| Compound | Symmetry | Method | Remark | Result |
|---|---|---|---|---|
| Hg5MgSe5Te | Pmm2 | r2SCAN meta-GGA | - | unit cell volume 362.0 Å³; number of formula units Z 1 |
| beta-AlCo | - | HSE06 hybrid DFT | doubtful | unit cell volume (2 atoms) 22.18 Å³; volume per atom 11.09 Å³ |
| C₅H₇Cl₂N₅ | No. 62 | r²SCAN+D3(BJ)+SOC | - | unit cell volume 806.2 Å³; number of formula units Z 4; volume per atom 10.61 Å³ |
| CsMn₄AsN₂ | No. 123 | r2SCAN meta-GGA | - | unit cell volume (8 atoms) 139.4 Å³ |
| Hf₄Zr₈Ag₃Au | No. 139 | SevenNet-l3i5 (machine-learned potential) | - | unit cell volume (Z = 2) 691.9 Å³; volume per atom 21.62 Å³ |
| CrB-type VB | Cmcm | DFT (PBEsol) | - | unit cell volume (Z = 4) 70.82 Å³; volume per atom 8.852 Å³ |
| Mg₂HfZn₃ | No. 123 | PET-OMAD-S (machine-learned potential) | - | unit cell volume 102.3 Å³; number of atoms in the cell 6; volume per atom 17.06 Å³ |
| MgSc₂S₄ thiospinel | - | r2SCAN meta-GGA | - | unit cell volume (Z = 8) 1212 Å³; volume per atom 21.64 Å³ |
| Ag2Se | Fd-3m | DFT (PBE) | - | unit cell volume (24 atoms) 1494 Å³ |
| rock-salt ZnS | No. 225 | DFT (PBEsol) | - | unit cell volume 126.3 Å³; number of atoms in the cell 8 |
| CuInO₂ | No. 156 | MACE-MPA-0 (machine-learned potential) | - | unit cell volume (Z = 1) 58.01 Å³ |
| Cs₂SnI₆ | No. 225 | DFT (PBEsol) | - | unit cell volume (36 atoms) 1540 Å³ |